Compound	Symmetry	Theory	Absorption cross section per particle volume (C_abs/V) for a small sphere immersed in water, 400 to 700 nm [μm²/μm³]	Absorption cross section per particle volume (C_abs/V) for a small sphere immersed in water, 700 to 1350 nm [μm²/μm³]
La4SbAsS2	No. 10	r²SCAN+rVV10	11	18
ScAu2Si	No. 63	r²SCAN	12	4.9
Mg8PtGe2	No. 12	r²SCAN	10	3.6
Ca2Ag2Ga3	No. 12	r²SCAN	19	4.9
Ti2ZnN	No. 166	r²SCAN	16	4.5
LaPt2AlSi	No. 129	r²SCAN	24	7.3
LaRh2As2	No. 12	r²SCAN	16	6.4
CoGe (cobalt monogermanide)	No. 194	r²SCAN	19	6.1
HfTiIr	No. 74	r²SCAN	12	4.0
YNiSn3	I4mm	r²SCAN	12	3.2
Cu2HgGeTe2Se2	No. 42	r²SCAN+rVV10	9.8	4.4
Ta2NbRh3	No. 51	r²SCAN	11	4.2
Sc3ZrC2Te2	No. 156	r²SCAN	12	6.3
LaMo2Ge2C	No. 123	r²SCAN	12	4.7
La3ScSb2	No. 71	r²SCAN+rVV10	17	8.5
SrRh2InSn	No. 129	r²SCAN	25	5.4
Ba2MnS4	No. 139	r²SCAN+rVV10	18	9.5
TiNiRhGe	No. 119	r²SCAN	9.6	3.0
Y5In2Si	No. 55	r²SCAN	20	5.6
La2Cu4AgGa3	No. 115	r²SCAN	25	5.1
CaYAu2	No. 123	r²SCAN	34	5.5
SrMgGa3	No. 63	r²SCAN	14	7.6
CeB2C2	No. 127	r²SCAN	18	14
CoNi4Al5	No. 123	r²SCAN	20	9.1